1. Sc₃SiC (Pm-3m, #221): r2SCAN meta-GGA unit cell volume (5 atoms) 86.30 Å³
2. LaNi2Ge2 (Fmmm): PET-OMat-S (machine-learned potential) unit cell volume 350.4 Å³, number of atoms in the cell 20